First-principles data

At the r2SCAN+rVV10 level, rhombohedral lithium rhodium zirconium sulfide LiRhZr2S6 (R-3) shows a magnetic moment of 0.00 μB per formula unit.
At the r2SCAN meta-GGA level, MnFePd2 (P4/mmm) (remark: not the ground state) shows a magnetic moment of 8.25 μB per formula unit.
At the r2SCAN+U level, orthorhombic copper palladium oxide Cu2Pd3O8 (Pmn21) shows a magnetic moment of 0.00 μB per formula unit.
At the vdW-DF2 level, trigonal MoV2S4Se2 (P-3m1) (remark: another spin order may be lower) shows a magnetic moment of 2.05 μB per formula unit.
At the N12 level, Ti2IrCo2PtAl2 (P-4m2) shows a magnetic moment of 2.48 μB per formula unit.
At the GGA-PBEsol level, monoclinic calcium vanadium oxide Ca2VO3 (C2/m) shows a magnetic moment of 0.00 μB per formula unit.
According to r2SCAN+U, rhombohedral BFO (R3c) has a magnetic moment of 0.00 μB per formula unit.
At the r2SCAN meta-GGA level, triclinic Cu21Mn3Si3O12(PO4)5 (P1) shows a magnetic moment of 0.00 μB per formula unit.
According to r2SCAN meta-GGA, trigonal strontium aluminum germanide Sr2AlGe3 (P3m1) has a magnetic moment of 0.00 μB per formula unit.
According to r2SCAN meta-GGA, orthorhombic potassium lithium osmium oxide K2LiOsO6 (Imm2) has a magnetic moment of 0.00 μB per formula unit.
According to r2SCAN meta-GGA, hexagonal intermetallic Na2MgSn (P63/mmc) has a magnetic moment of 0.00 μB per formula unit.
At the mBEEF level, orthorhombic manganese iron germanide MnFeGe (Pmmn) (remark: other calculations of this phase find no net moment) shows a magnetic moment of 5.46 μB per formula unit.
At the GGA-PBE level, Nb2VNi9 (P63mc) (remark: another spin order may be lower) shows a magnetic moment of 2.9 μB per formula unit.
According to HSE06+D3, orthorhombic Ge3Se2S (Pnma) has a magnetic moment of 0.00 μB per formula unit.
According to LAK, cubic intermetallic MgVRh2 (Fm-3m) (remark: other calculations of this phase find no net moment) has a magnetic moment of 1.00 μB per formula unit.
According to r2SCAN meta-GGA, Ni2In-type europium(II) hydride has a magnetic moment of 7.00 μB per formula unit.
According to r2SCAN meta-GGA, monoclinic lithium vanadium nitride LiVN2 (Cc) has a magnetic moment of 0.00 μB per formula unit.
According to r2SCAN+rVV10, monoclinic thallium indium tin telluride Tl4In8Sn3Te19 (C2) has a magnetic moment of 0.00 μB per formula unit.
At the HSE06 hybrid DFT level, Sr15CaSn16O48 (I-42m) shows a magnetic moment of 0.00 μB per formula unit.
According to r2SCAN meta-GGA, cubic intermetallic Ru2WIn (Fm-3m) (remark: the magnetic order is undecided) has a magnetic moment of 0.00 μB per formula unit.
At the GGA-PBE level, LiMgPdSb (F-43m) shows a magnetic moment of 0.00 μB per formula unit.
At the r2SCAN meta-GGA level, K3NbWO7 (Cmc21) shows a magnetic moment of 0.00 μB per formula unit.
At the LDA (VWN) level, hexagonal intermetallic HfV (P-6m2) (remark: another spin order may be lower) shows a magnetic moment of 1.01 μB per formula unit.
At the r2SCAN+D4 level, orthorhombic chromium(II) orthosilicate (Fddd) (remark: in its own antiferromagnetic order) shows a magnetic moment of 0.00 μB per formula unit.
At the r2SCAN meta-GGA level, LaRhAuGe2 (P4/nmm) shows a magnetic moment of 0.00 μB per formula unit.
According to r2SCAN+rVV10, trigonal vanadium technetium iodide VTcI6 (P31m) has a magnetic moment of 0.00 μB per formula unit.
According to r2SCAN+U, tetragonal lanthanum nickel oxide La2NiO4 (P42/ncm) has a magnetic moment of 0.00 μB per formula unit.
According to r2SCAN meta-GGA, infinite-layer NdNiO2 (remark: 4f moments left out) has a magnetic moment of 0.00 μB per formula unit.
According to r2SCAN+rVV10, monoclinic rubidium thallium oxide Rb4TlO3 (Cc) has a magnetic moment of 0.00 μB per formula unit.
At the r2SCAN+U level, rhombohedral ZnNi(BO3)2 (R-3) shows a magnetic moment of 0.00 μB per formula unit.
According to r2SCAN meta-GGA, trigonal yttrium titanium cadmium silicide Y3Ti5CdSi6 (P31m) (remark: another spin order may be lower) has a magnetic moment of 5.37 μB per formula unit.
According to optB86b-vdW, cubic cesium hexaiodostannate (Fm-3m) has a magnetic moment of 0.00 μB per formula unit.